BaSrBiSbO6 (space group R3)
functional: G0W0 from r2SCAN
smallest direct energy gap from single-shot GW with r²SCAN orbitals and eigenvalues: 4.47 eV
minimum direct gap minus fundamental gap from G0W0 on top of r2SCAN: 0.87 eV